According to r²SCAN, YMnCo4 [F-43m] has a partial DOS of Y 4d states at EF per eV and Y atom of 0.40, a partial DOS of Mn 3d states at EF per eV and Mn atom of 0.27 and a partial DOS of Co 3d states at EF per eV and Co atom of 1.36.